Sb2Al2N3P in P3m1
functional: SevenNet-l3i5 (machine-learned potential)
remark: doubtful: it relaxed to a cell whose proportions differ from the given one's by over 8%
frequency of the lowest Γ-point optical mode (negative values denote imaginary frequencies): 36.29 cm-1

In2Br4ICl in Cm, No. 8
functional: MACE-MPA-0+D3(BJ) (machine-learned potential)
frequency of the lowest Γ-point optical mode (negative values denote imaginary frequencies): 45.78 cm-1

GaAuTe2 in I-42d, No. 122, +3.6% uniaxial strain along [110]
functional: LDA
frequency of the lowest Γ-point optical mode (negative values denote imaginary frequencies): 18.45 cm-1

AlNb2N in R-3m, No. 166
functional: SevenNet-0 (machine-learned potential)
remark: doubtful: it relaxed to a cell whose proportions differ from the given one's by over 8%
frequency of the lowest Γ-point optical mode (negative values denote imaginary frequencies): 130.8 cm-1

BiLaCa2O6 in C2/m, No. 12, on the lattice of Ca2LaNbO6
functional: GGA-PBEsol
frequency of the lowest Γ-point optical mode (negative values denote imaginary frequencies): -90.23 cm-1
ε_∞ (isotropic average): 4.585
long-wavelength index of refraction (isotropic average): 2.141

Pb3SnIr2 in Pn-3m, No. 224, +1.5% shear strain between [001] and [110]
functional: r²SCAN
frequency of the lowest Γ-point optical mode (negative values denote imaginary frequencies): 44.10 cm-1

ilmenite SnCdO3 in R-3, No. 148
functional: r²SCAN
frequency of the lowest Γ-point optical mode (negative values denote imaginary frequencies): 108.7 cm-1
directionally averaged lattice thermal conductivity κ_L at 300 K: 8.406 W/mK
κ_L perpendicular to c at 300 K: 9.357 W/mK
lattice thermal conductivity in the c direction at 300 K: 6.505 W/mK
average lattice thermal conductivity of the isotopically pure crystal at 300 K: 8.533 W/mK

Zn4MnZr in F-43m, No. 216
functional: HSE
frequency of the lowest Γ-point optical mode (negative values denote imaginary frequencies): 84.54 cm-1

K2HfH6 in P-62m
functional: r²SCAN
frequency of the lowest Γ-point optical mode (negative values denote imaginary frequencies): 87.33 cm-1
ε_∞ (isotropic average): 3.531
long-wavelength index of refraction (isotropic average): 1.879
signed birefringence (n_ε − n_ω): 0.181

Cs2LiInCl6 in P-3m1, -0.75% uniaxial strain along [1-100]
functional: PET-OMat-S (machine-learned potential)
frequency of the lowest Γ-point optical mode (negative values denote imaginary frequencies): 28.03 cm-1

B4NP2As in Pm, No. 6
functional: r²SCAN
frequency of the lowest Γ-point optical mode (negative values denote imaginary frequencies): 155.0 cm-1

ZrLiSe2 in P-3m1, No. 164, +1.5% uniaxial strain along [0001]
functional: MACE-MPA-0 (machine-learned potential)
frequency of the lowest Γ-point optical mode (negative values denote imaginary frequencies): 126.1 cm-1

ordered Cd0.5Mg0.5Te in Pmm2, No. 25
functional: GGA-PBEsol
frequency of the lowest Γ-point optical mode (negative values denote imaginary frequencies): 25.48 cm-1

C10H8Br2I2N2Pd in P-1
functional: rVV10
frequency of the lowest Γ-point optical mode (negative values denote imaginary frequencies): 31.80 cm-1

ordered Ga0.5Al0.5N in R3m, No. 160
functional: GGA-PBEsol
frequency of the lowest Γ-point optical mode (negative values denote imaginary frequencies): 112.9 cm-1

SnGe13 in I-4m2, No. 119
functional: r²SCAN
frequency of the lowest Γ-point optical mode (negative values denote imaginary frequencies): 46.57 cm-1
directionally averaged lattice thermal conductivity κ_L at 300 K: 30.26 W/mK
κ_L perpendicular to c at 300 K: 35.15 W/mK
average lattice thermal conductivity of the isotopically pure crystal at 300 K: 33.45 W/mK

Ga5SbAs4 in I-4
functional: MACE-MPA-0 (machine-learned potential)
frequency of the lowest Γ-point optical mode (negative values denote imaginary frequencies): 75.84 cm-1

Zr3N2 in R-3m, No. 166, at 3 GPa
functional: HSE
frequency of the lowest Γ-point optical mode (negative values denote imaginary frequencies): 104.0 cm-1

HfBa2Se4 in I4/mmm, No. 139, +1% biaxial strain in the (001) plane
functional: HSE
frequency of the lowest Γ-point optical mode (negative values denote imaginary frequencies): 12.47 cm-1

zincblende ZnO, +1.12% shear strain between [001] and [110]
functional: GGA-PBEsol
frequency of the lowest Γ-point optical mode (negative values denote imaginary frequencies): 384.5 cm-1
directionally averaged lattice thermal conductivity κ_L at 300 K: 53.68 W/mK
average lattice thermal conductivity of the isotopically pure crystal at 300 K: 60.17 W/mK
measured: unstrained ZnO (hexagonal, P63mc): thermal conductivity 54 W/(m K) (300 K, mean over crystal axes)

Bi2Se3 in P21/m, -1.5% biaxial strain in the (100) plane
functional: r²SCAN
frequency of the lowest Γ-point optical mode (negative values denote imaginary frequencies): 37.93 cm-1
ε_∞ (isotropic average): 12.89
long-wavelength index of refraction (isotropic average): 3.591
measured: unstrained Bi2Se3 (phase not stated): electronic permittivity 29 (in the basal plane, 15 K, infrared reflectance)

CdMg2ZnSeTe3 in Amm2
functional: r²SCAN
frequency of the lowest Γ-point optical mode (negative values denote imaginary frequencies): 30.98 cm-1

CaBaOS in P63mc, No. 186
functional: SevenNet-l3i5 (machine-learned potential)
frequency of the lowest Γ-point optical mode (negative values denote imaginary frequencies): 41.85 cm-1

Hf2TaTiN2 in Amm2
functional: PET-MAD-S 1.6 (machine-learned potential)
frequency of the lowest Γ-point optical mode (negative values denote imaginary frequencies): -27.47 cm-1